DFT results

Crystal & Symmetry & Functional & Result \\
\hline
VSnAs2 & Cm & r²SCAN+rVV10 & total magnetic moment per atom 0.00 μB per atom \\
Nb3V2B6 & Cmmm & DFT-r2SCAN & ħω_p (intraband, unscreened) 4.57 eV; minimum unscreened plasma energy over polarizations 4.25 eV; position of the lowest plasmon resonance 23.18 eV; solar-weighted absorptance of an optically thick sample 41 %; VLT (10 nm film) 22 %; hyperbolic bandwidth 0.00 eV \\
ScPtAgIn & F-43m & DFT-PBEsol & C44 68.89 GPa; polarization-averaged intraband plasma energy 5.055 eV; ⟨ρλ⟩ (orientational average) 11.89 10⁻¹⁶ Ω m²; ν_VRH 0.377 \\
Zn2GeSiAs4 & I-4 & DFT-r2SCAN & optical dielectric constant 12.11; minimum optical phonon frequency at q = 0 78 cm-1; wavenumber of the highest vibrational mode at the Brillouin zone center with TO–LO splitting 391 cm-1; dielectric factor 1/ε∞ − 1/ε0 in the Fröhlich coupling 0.00975 \\